GdYTi₂O₇ (space group #227), substitutionally disordered alloy
functional: r2SCAN
mean nearest neighbour distances (Gd–O): 2.43 Å
mean nearest neighbour distances (Y–O): 2.41 Å

Bi₁.₅Sb₀.₅MgO₆ (space group #136), substitutionally disordered alloy
functional: r2SCAN
mean nearest neighbour distances (Bi–O): 2.10 Å
mean nearest neighbour distances (Sb–O): 2.00 Å

NiW0.875Mo0.125O4 (space group P2/c), random alloy
functional: r²SCAN+U
mean nearest neighbour distances (W–O): 1.94 Å
mean nearest neighbour distances (Mo–O): 1.94 Å

V₀.₇₅Al₁.₂₅O₃ (space group #15), substitutionally disordered alloy
functional: r²SCAN+U
mean nearest neighbour distances (V–O): 2.01 Å
mean nearest neighbour distances (Al–O): 1.93 Å

ZnGa₁.₅Rh₀.₅O₄ (space group #227), substitutionally disordered alloy
functional: r2SCAN
mean nearest neighbour distances (Ga–O): 1.99 Å
mean nearest neighbour distances (Rh–O): 2.04 Å

CuGa₀.₁₂₅B₀.₈₇₅Se₂ (space group #122), substitutionally disordered alloy
functional: r2SCAN
mean nearest neighbour distances (Ga–Se): 2.37 Å
mean nearest neighbour distances (B–Se): 2.10 Å

Gd₀.₆₂₅Y₀.₃₇₅VO₃ (space group #62), substitutionally disordered alloy
functional: r²SCAN+U
mean nearest neighbour distances (Gd–O): 2.45 Å
mean nearest neighbour distances (Y–O): 2.43 Å

In₀.₇₅Rh₀.₂₅N (space group #186), substitutionally disordered alloy
functional: r2SCAN
mean nearest neighbour distances (In–N): 2.18 Å
mean nearest neighbour distances (Rh–N): 2.02 Å

LaV₀.₅Ti₀.₅O₃ (space group #62), substitutionally disordered alloy
functional: r²SCAN+U
mean nearest neighbour distances (V–O): 2.08 Å
mean nearest neighbour distances (Ti–O): 1.98 Å

LuV₀.₂₅P₀.₇₅O₄ (space group #141), substitutionally disordered alloy
functional: r2SCAN
mean nearest neighbour distances (V–O): 1.70 Å
mean nearest neighbour distances (P–O): 1.54 Å

Pd₃Si₀.₂₅P₀.₇₅ (space group #62), substitutionally disordered alloy
functional: r2SCAN
mean nearest neighbour distances (Pd–Si): 2.43 Å
mean nearest neighbour distances (Pd–P): 2.42 Å

BaTi₀.₆₁₉Sn₀.₃₈₁O₃ (space group #221), substitutionally disordered alloy
functional: r2SCAN
mean nearest neighbour distances (Ti–O): 2.01 Å
mean nearest neighbour distances (Sn–O): 2.07 Å